Calculated properties

Sc4AsP2S in Cmmm was studied in PET-OMAD-S (machine-learned potential), where its volume of the conventional unit cell (Z = 2) equals 291.9 Å³ and its volume per atom equals 18.24 Å³.
Within rVV10, γ-GeTe in Pnma is found to have a unit cell volume of 233.1 Å³ and a number of formula units Z of 4.
ThO in Fm-3m was studied in r2SCAN+rVV10, where its cell volume V equals 130.1 Å³, its number of formula units Z equals 4 and its volume per atom equals 16.26 Å³.
SrAu2SnS4 in I222 was studied in hybrid DFT (HSE06), where its conventional cell volume (16 atoms) equals 427.8 Å³.
Ag2BeSnSe4 in I-4 was studied in r2SCAN+rVV10, where its unit cell volume (16 atoms) equals 385.8 Å³.
Within optB88-vdW, SrMg6AlIn in P4mm is found to have a unit-cell volume (Z = 1) of 226.8 Å³ and a volume per atom of 25.20 Å³.
Within DFT (PBEsol), ZnPd3Cu2 in P-3m1 is found to have a unit cell volume (Z = 1) of 78.98 Å³.
Within DFT (r2SCAN), MnRu2Co3 in C2/m (remark: doubtful) is found to have a cell volume V of 151.6 Å³, a number of formula units Z of 2 and a volume per atom of 12.63 Å³.
Within DFT (LDA), TaRuCo in P63/mmc is found to have a unit-cell volume of 79.12 Å³, a number of formula units Z of 2 and a volume per atom of 13.19 Å³.
CrMo2S4 in C2/c was studied in DFT (r2SCAN), where its unit-cell volume equals 930.7 Å³ and its number of formula units Z equals 8.
Within SevenNet-l3i5+D3(BJ) (machine-learned potential), Tl2Al2Se3Te in Pm is found to have a unit cell volume of 230.5 Å³, a number of formula units Z of 1 and a volume per atom of 28.82 Å³.
β-Sr2SiO4 was studied in hybrid DFT (HSE06), where its unit cell volume equals 393.4 Å³ and its number of atoms in the cell equals 28.